DFT results

Task: estimate the PBEsol result for AlIn4P4Sb in No. 1.
Answer: atomic volume 25.9 Å³ per atom

Q: What does HISS give for NiAs-type scandium monotelluride (ε_[1-100] = -1%, uniaxial)?
A: The atomic volume is 25.3 Å³ per atom.

Task: estimate the r2SCAN result for AlMo3Nb3Sn in No. 146.
Answer: atomic volume 16.9 Å³ per atom

Q: What does r2SCAN give for CdSiP2 in I-42d?
A: The atomic volume is 21.2 Å³ per atom.

Q: What does r2SCAN give for Bi3AsO6 in P-1?
A: The atomic volume is 16.5 Å³ per atom.

Q: What does r2SCAN+U give for AuCoF5 in No. 15?
A: The atomic volume is 14.1 Å³ per atom.

Q: What does PBEsol give for AuBa2O6Sc in No. 225?
A: The atomic volume is 13.5 Å³ per atom.

Task: estimate the r2SCAN+U result for As2CaCoO7 in No. 14.
Answer: atomic volume 13.1 Å³ per atom

Task: estimate the r2SCAN+U result for O4VW in No. 65.
Answer: atomic volume 10.9 Å³ per atom

Q: What does MACE-MPA-0 (machine-learned potential) give for Mn3Ni in No. 115?
A: The atomic volume is 11.3 Å³ per atom.

Task: estimate the rVV10 result for S6SnTaZr in No. 156 (P = 3 GPa).
Answer: atomic volume 20.8 Å³ per atom

Task: estimate the SevenNet-0 (machine-learned potential) result for Pt2RhZn in Pmm2.
Answer: atomic volume 14.9 Å³ per atom

Q: What does HSE06 give for TiGeBAsO8 in P31?
A: The atomic volume is 13.0 Å³ per atom.

Q: What does r2SCAN+U give for Sr3WO6 (tristrontium tungstate) in No. 14?
A: The atomic volume is 14.8 Å³ per atom.

Task: estimate the PET-OMat-S (machine-learned potential) result for Zr4AuGe in P4/mcc.
Answer: atomic volume 20.8 Å³ per atom

Q: What does PBEsol give for CsO2Rb in No. 20 (C2 configuration, 75% heteroatomic pairs)?
A: The atomic volume is 23.5 Å³ per atom.